optPBE-vdW gives Ta$_2$WVC$_4$ (Pmm2) a unit cell volume of 87.40 Å³, a number of formula units Z of 1 and a volume per atom of 10.92 Å³.
DFT (PBEsol) predicts that ThOsH$_6$ (R$\bar{3}$m) has a unit cell volume (hexagonal axes, 24 atoms) of 199.6 Å³.
DFT-LDA gives LiBSe$_2$ (P3m1) a unit cell volume (4 atoms) of 68.76 Å³.
LAK predicts that Zr$_4$Ru$_2$N (Fd$\bar{3}$m) has a unit cell volume (112 atoms) of 1964 Å³.
r2SCAN+rVV10 predicts that NaInGeSe$_4$ (I$\bar{4}$) has a unit cell volume (14 atoms) of 385.3 Å³.
SevenNet-l3i5 (machine-learned potential) gives Pb$_2$ZrHfO$_6$ (R3m) a unit cell volume (hexagonal axes) of 448.9 Å³ and a number of atoms in the cell of 30.
r2SCAN meta-GGA gives BaIr$_2$P$_2$ (I4/mmm) a unit cell volume (10 atoms) of 199.9 Å³ and a volume per atom of 19.99 Å³.
r2SCAN meta-GGA gives RbNa$_2$ (P6$_3$/mmc) a unit cell volume of 641.8 Å³ and a number of formula units Z of 4.
DFT (PBEsol) predicts that YCo5 (P6/mmm) has a unit cell volume of 78.59 Å³ and a number of atoms in the cell of 6.
DFT (PBE) gives LiAg2Cd (Fm-3m) a unit cell volume of 289.2 Å³ and a number of formula units Z of 4.
DFT (PBEsol) predicts that BaSrZr$_2$O$_6$ (Amm2) has a unit cell volume (20 atoms) of 287.8 Å³.
PET-OMat-S (machine-learned potential) predicts that WTiV$_2$O$_8$ (Cmmm) has a unit cell volume of 267.5 Å³ and a number of formula units Z of 2.